Computed values

Within r2SCAN, Y4NiAg in #216 is found to have a reflectivity for light of wavelength 450 nm of 60 %, a reflectivity for light of wavelength 550 nm of 57 %, a reflectivity for light of wavelength 633 nm of 54 % and a reflectivity for light of wavelength 650 nm of 53 %.
Within Tersoff (force field), germanium-IV is found to have a maximum zone-centre vibrational frequency of the computational cell of 300.1 cm-1.